Computed values

We ran DFT-r2SCAN on LaZn2AlSi [Imm2] and found that its modulus of rigidity (G) is 54.3 GPa, its elastic modulus is 134 GPa, its negative ratio of transverse to axial strain is 0.24, its density is 5.66 g cm⁻³, its hydrostatic bulk modulus is 84.3 GPa and its universal elastic anisotropy index is 0.21.
We ran r2SCAN+rVV10 on tetragonal Ba1 Bi1 Cu2 Sb1 [#129] and found that its modulus of rigidity (G) is 28.6 GPa, its elastic modulus is 74.5 GPa, its negative ratio of transverse to axial strain is 0.30, its density is 8.17 g cm⁻³, its hydrostatic bulk modulus is 62.9 GPa and its universal elastic anisotropy index is 0.25.
When rhombohedral Be1 N2 W1 [#160] is calculated with DFT-r2SCAN, the modulus of rigidity (G) is 196 GPa and the elastic modulus is 485 GPa.
When tetragonal Mo1 Pd1 Pt6 [#123] is calculated with DFT-r2SCAN, the modulus of rigidity (G) is 93.3 GPa, the elastic modulus is 250 GPa, the negative ratio of transverse to axial strain is 0.34, the density is 18.8 g cm⁻³, the hydrostatic bulk modulus is 265 GPa and the universal elastic anisotropy index is 0.33.
We ran DFT-r2SCAN on orthorhombic Al8 Rh2 Ti1 [#71] and found that its modulus of rigidity (G) is 74.1 GPa, its elastic modulus is 187 GPa, its negative ratio of transverse to axial strain is 0.26, its density is 4.63 g cm⁻³, its hydrostatic bulk modulus is 128 GPa and its universal elastic anisotropy index is 0.93.
We ran DFT-r2SCAN on coldwellite (Pd₃Ag₂S) and found that its modulus of rigidity (G) is 23.4 GPa, its elastic modulus is 66.0 GPa, its negative ratio of transverse to axial strain is 0.41, its density is 9.75 g cm⁻³, its hydrostatic bulk modulus is 124 GPa and its universal elastic anisotropy index is 0.42. Measurements on Pd3Ag2S (P4132) find a density of 9.9 g/cm³ (coldwellite, calculated from X-ray cell).
We ran DFT-r2SCAN on cubic Cr4 Ir1 Mo1 [#216] and found that its modulus of rigidity (G) is 102 GPa, its elastic modulus is 270 GPa, its negative ratio of transverse to axial strain is 0.32, its density is 11 g cm⁻³, its hydrostatic bulk modulus is 256 GPa and its universal elastic anisotropy index is 0.82.
We ran DFT-r2SCAN on monoclinic Al1 Ba1 F7 Zn1 [#14] and found that its modulus of rigidity (G) is 29.6 GPa, its elastic modulus is 78.1 GPa, its negative ratio of transverse to axial strain is 0.32, its density is 4.76 g cm⁻³, its hydrostatic bulk modulus is 68.9 GPa and its universal elastic anisotropy index is 1.0.
We ran r2SCAN+rVV10 on orthorhombic Al1 Ba2 In1 Se5 [#36] and found that its modulus of rigidity (G) is 17.2 GPa, its elastic modulus is 45.5 GPa, its negative ratio of transverse to axial strain is 0.32, its density is 5.26 g cm⁻³, its hydrostatic bulk modulus is 39.9 GPa and its universal elastic anisotropy index is 2.3.
When monoclinic Fe1 La1 Na1 O6 Tc1 [#11] is calculated with r2SCAN+U, the modulus of rigidity (G) is 82 GPa and the elastic modulus is 212 GPa.
When Dy2CdTe4 [Fd-3m] is calculated with r2SCAN+rVV10, the modulus of rigidity (G) is 14.4 GPa, the elastic modulus is 39.1 GPa, the negative ratio of transverse to axial strain is 0.36, the density is 6.44 g cm⁻³, the hydrostatic bulk modulus is 47.4 GPa and the universal elastic anisotropy index is 0.66.
We ran DFT-r2SCAN on KHg2 [Imma] and found that its modulus of rigidity (G) is 6.0 GPa, its elastic modulus is 15.9 GPa, its negative ratio of transverse to axial strain is 0.34, its density is 7.67 g cm⁻³, its hydrostatic bulk modulus is 15.8 GPa and its universal elastic anisotropy index is 0.78. When KHg2 (Imma) is measured, the density is 7.95 g/cm³ (α, KHg2 type, orthorhombic).
We ran r2SCAN+U+rVV10 on Sn2MoF8 [P-1] and found that its modulus of rigidity (G) is 13.9 GPa, its elastic modulus is 34.7 GPa, its negative ratio of transverse to axial strain is 0.25, its density is 4.84 g cm⁻³, its hydrostatic bulk modulus is 21.3 GPa and its universal elastic anisotropy index is 1.5.
When YRhO3 [Pnma] is calculated with DFT-r2SCAN, the modulus of rigidity (G) is 78 GPa and the elastic modulus is 207 GPa.
We ran DFT-r2SCAN on hexagonal Au1 Ni1 Rh1 Zn3 Zr3 [#174] and found that its modulus of rigidity (G) is 51.4 GPa, its elastic modulus is 138 GPa, its negative ratio of transverse to axial strain is 0.34, its density is 9.11 g cm⁻³, its hydrostatic bulk modulus is 142 GPa and its universal elastic anisotropy index is 0.67.
When cubic I3 La3 Pb1 [#214] is calculated with r2SCAN+rVV10, the modulus of rigidity (G) is 15.9 GPa, the elastic modulus is 40.9 GPa, the negative ratio of transverse to axial strain is 0.28, the density is 6.16 g cm⁻³, the hydrostatic bulk modulus is 31.2 GPa and the universal elastic anisotropy index is 3.3.
When tetragonal Ba1 Ir2 Sn2 [#139] is calculated with DFT-r2SCAN, the modulus of rigidity (G) is 31.0 GPa, the elastic modulus is 85.0 GPa, the negative ratio of transverse to axial strain is 0.37, the density is 10.8 g cm⁻³, the hydrostatic bulk modulus is 110 GPa and the universal elastic anisotropy index is 0.14.
We ran DFT-r2SCAN on tetragonal Ge1 Ti1 Y1 [#139] and found that its modulus of rigidity (G) is 60.5 GPa, its elastic modulus is 148 GPa, its negative ratio of transverse to axial strain is 0.23, its density is 5.47 g cm⁻³, its hydrostatic bulk modulus is 90.2 GPa and its universal elastic anisotropy index is 0.46.
We ran DFT-r2SCAN on Y10Ge3Sb3 [P-62m] and found that its modulus of rigidity (G) is 47.0 GPa, its elastic modulus is 116 GPa, its negative ratio of transverse to axial strain is 0.23, its density is 5.78 g cm⁻³, its hydrostatic bulk modulus is 71.0 GPa and its universal elastic anisotropy index is 0.06.
When CuAu-ordered CuAlSe2 [P-4m2] is calculated with r2SCAN+rVV10, the modulus of rigidity (G) is 18.4 GPa, the elastic modulus is 46.1 GPa, the negative ratio of transverse to axial strain is 0.25, the density is 4.85 g cm⁻³, the hydrostatic bulk modulus is 23.4 GPa and the universal elastic anisotropy index is 3.1. Measurements on CuAlSe2 (chalcopyrite, I-42d) find a density of 4.7 g/cm³ and a bulk modulus of 84 GPa.
When Li3TmNi8 [R3m] is calculated with DFT-r2SCAN, the modulus of rigidity (G) is 64 GPa and the elastic modulus is 164 GPa.
We ran r2SCAN+U on rhombohedral Mg4 O5 V1 [#166] and found that its modulus of rigidity (G) is 129 GPa and its elastic modulus is 308 GPa.
When orthorhombic Cu2 Pd1 Pt1 [#65] is calculated with DFT-r2SCAN, the modulus of rigidity (G) is 56.0 GPa, the elastic modulus is 153 GPa, the negative ratio of transverse to axial strain is 0.37, the density is 13.3 g cm⁻³, the hydrostatic bulk modulus is 194 GPa and the universal elastic anisotropy index is 2.7.
We ran DFT-r2SCAN on orthorhombic B2 Lu1 Ru1 [#62] and found that its modulus of rigidity (G) is 125 GPa, its elastic modulus is 312 GPa, its negative ratio of transverse to axial strain is 0.25, its density is 10.4 g cm⁻³, its hydrostatic bulk modulus is 205 GPa and its universal elastic anisotropy index is 0.20.